| formula | space group | functional | result |
|---|---|---|---|
| Hf1 Sb2 Sc1 Ti2 | I4mm | SevenNet-l3i5 (machine-learned potential) | unit cell volume 248.9 Å³; number of formula units Z 2 |
| ScTiFe2 | Cmcm | PBEsol | volume of the unit cell 213.6 Å³; number of atoms in the cell 16 |
| ordered Al0.5Ga0.5N | P3m1 | r²SCAN+rVV10 | volume of the unit cell (4 atoms) 43.49 Å³; volume per atom 10.87 Å³ |
| As2Te3 | P31 | r²SCAN+rVV10 | cell volume V 459.3 Å³; number of atoms in the cell 15; volume per atom 30.62 Å³ |
| S3 Se2 Te1 Zr3 | Cm | rev-vdW-DF2 | cell volume V 450.8 Å³; number of formula units Z 2 |
| C4 V3 Zr1 | Pmmm | OFR2 | volume of the conventional unit cell (8 atoms) 79.41 Å³; volume per atom 9.927 Å³ |
| Pb2 S3 Sn1 | I4/mmm | LDA | cell volume V (12 atoms) 297.4 Å³ |
| InGaPAs | Pmm2 | LDA | unit cell volume 93.66 Å³; number of atoms in the cell 4 |
| Ga1 In2 N3 | P3m1 | PBEsol | unit cell volume 84.65 Å³; number of formula units Z 1 |
| Li2P2S6 | C2/m | r²SCAN+rVV10 | unit cell volume (20 atoms) 408.4 Å³; volume per atom 20.42 Å³ |
| Zn2SiO4 | Pbam | PBEsol | unit cell volume (Z = 2) 128.2 Å³ |
| CoPt2Ni | Cm | SevenNet-l3i5 (machine-learned potential) | conventional cell volume (Z = 2) 107.4 Å³ |